DFT results

Sc5As2Se in P4/nmm | DFT-r2SCAN | unit cell volume: 320.3 Å³ | number of atoms in the cell: 16